We ran r2SCAN+D4 on orthorhombic FeBaF$_4$ (Cmc2$_1$) (remark: in its own antiferromagnetic order) and found that its magnetic moment is 0.00 μB per formula unit. We ran HISS on tetragonal Ni$_3$Ir (P4/mmm) (remark: doubtful: the cells may be in different spin or electronic states, so their differences needn't come from the stated change; another spin order may be lower) and found that its magnetic moment is 3.81 μB per formula unit. When trigonal Mg$_2$SrSb$_2$ (P-3m1) is calculated with DFT-r2SCAN, the magnetic moment is 0.00 μB per formula unit. When WC-type VN (P-6m2) is calculated with DFT-r2SCAN, the magnetic moment is 0.00 μB per formula unit. When tetragonal Ga$_3$In$_5$ (I4/mcm) is calculated with DFT-r2SCAN, the magnetic moment is 0.00 μB per formula unit. We ran DFT-HSE06 on cubic PbCsBO$_3$ (P2$_1$3) and found that its magnetic moment is 0.00 μB per formula unit. When cubic Pt$_7$Li (Fm-3m) is calculated with DFT-r2SCAN, the magnetic moment is 0.00 μB per formula unit. We ran DFT-r2SCAN on MgZrS2 (P63/mmc) and found that its magnetic moment is 0.00 μB per formula unit. When cubic ReAg$_3$O$_4$Se (P2$_1$3) is calculated with DFT-r2SCAN, the magnetic moment is 0.00 μB per formula unit. When Pb2CoZnS4 (P4/mmm) is calculated with BLYP (remark: another spin order may be lower), the magnetic moment is 1.59 μB per formula unit. When monoclinic Sn$_2$ThO$_6$ (C2/m) is calculated with DFT-r2SCAN, the magnetic moment is 0.00 μB per formula unit. When hexagonal Mg$_6$Ca$_7$Si$_{14}$ (P6/mmm) is calculated with DFT-r2SCAN, the magnetic moment is 0.00 μB per formula unit. We ran DFT-r2SCAN on orthorhombic RuNi$_3$Si$_2$ (Pmc2$_1$) and found that its magnetic moment is 0.00 μB per formula unit. We ran rVV10 on rhombohedral Pt$_3$CoIr$_4$Sr$_8$ (R3m) (remark: another spin order may be lower) and found that its magnetic moment is 2.17 μB per formula unit. When Mo3Mn3Ir3Si2Ge (Imm2) is calculated with r2SCAN+rVV10 (remark: doubtful; another spin order may be lower), the magnetic moment is 6.22 μB per formula unit. When tetragonal CuScY$_2$ (P4mm) is calculated with DFT-r2SCAN, the magnetic moment is 1.57 μB per formula unit. We ran r2SCAN+rVV10 on trigonal NbFe$_2$Sb (P3m1) (remark: the magnetic order is undecided) and found that its magnetic moment is 2.65 μB per formula unit. When trigonal RbKPuBr₆ (P-31c, No. 163) is calculated with r2SCAN+rVV10, the magnetic moment is 4.00 μB per formula unit. We ran DFT-r2SCAN on orthorhombic MoUSi (Pnma) and found that its magnetic moment is 1.7 μB per formula unit. We ran DFT-r2SCAN on cubic MnCo$_2$Se$_4$ (Fd-3m) and found that its magnetic moment is 0.00 μB per formula unit. We ran HSE06+D3 on orthorhombic Zn$_2$CuTeI$_3$ (Pmm2) and found that its magnetic moment is 0.00 μB per formula unit. When Li5Ir2PdPt2 (P-6m2) is calculated with r2SCAN+rVV10, the magnetic moment is 0.00 μB per formula unit. We ran DFT-r2SCAN on orthorhombic RhRuTc$_6$ (Pmm2) and found that its magnetic moment is 0.00 μB per formula unit. When hexagonal Hf$_2$GeN (P6$_3$/mmc) is calculated with DFT-PBEsol, the magnetic moment is 0.00 μB per formula unit. We ran DFT-r2SCAN on tetragonal Cd₂SiSeF₆ (I-42d, No. 122) and found that its magnetic moment is 0.00 μB per formula unit. When monoclinic ZnBiLaSrO$_6$ (P2$_1$) is calculated with DFT-r2SCAN, the magnetic moment is 0.00 μB per formula unit. We ran vdW-DF on monoclinic chromium(III) chloride and found that its magnetic moment is 3.0 μB per formula unit. When tetragonal ScGeSe (P4/nmm) is calculated with r2SCAN+rVV10, the magnetic moment is 0.00 μB per formula unit. We ran DFT-r2SCAN on tetragonal Mn$_4$N$_3$ (P4/nmm) and found that its magnetic moment is 0.00 μB per formula unit. When Fe2Pt2Ga (C2/m) is calculated with SCAN+rVV10 (remark: doubtful: it relaxed to a cell whose proportions differ from the given one's by over 8%; another spin order may be lower), the magnetic moment is 6.43 μB per formula unit. When orthorhombic tungsten trioxide (WO$_3$) (Pna2$_1$) is calculated with r2SCAN+U, the magnetic moment is 0.00 μB per formula unit. When cubic Mo$_5$Nb$_3$ (Im-3m) is calculated with DFT-r2SCAN, the magnetic moment is 0.00 μB per formula unit.